DFT results

| formula | symmetry | theory | reflectance at 450 nm [%] | reflectance at 550 nm [%] | reflectance at 633 nm [%] | reflectance at 650 nm [%] |
|---|---|---|---|---|---|---|
| Ni₉Cu₂Ga | P4/mmm, No. 123 | r2SCAN | 60 | 63 | 65 | 66 |
| SrMg₄Ag | Pmma, No. 51 | r2SCAN | 76 | 77 | 73 | 72 |
| SrScPt₂In | I-4m2, No. 119 | r2SCAN | 41 | 45 | 45 | 44 |
| CaGa₆ | P4/mmm, No. 123 | r2SCAN | 64 | 65 | 65 | 64 |
| ThTe2Cl2 | C2/m | r²SCAN+rVV10 | 29 | 36 | 36 | 35 |
| Sc2MgPd | P4/mmm | r2SCAN | 44 | 52 | 52 | 53 |
| TiNbTe4 | C2/m | r²SCAN+rVV10 | 34 | 35 | 35 | 37 |
| Th₄GeAsTe₂ | P2/m, No. 10 | r²SCAN+rVV10 | 30 | 25 | 22 | 24 |
| Sc4GaSiC2 | P-6m2 | r2SCAN | 43 | 52 | 57 | 57 |
| CaZr₂Rh₃ | P4/mmm, No. 123 | r2SCAN | 39 | 40 | 44 | 46 |
| Bi₂In₂Se₅ | P-3m1, No. 164 | r²SCAN+rVV10 | 48 | 48 | 49 | 48 |
| HfCrIr₂ | P4/mmm, No. 123 | r2SCAN | 50 | 52 | 55 | 55 |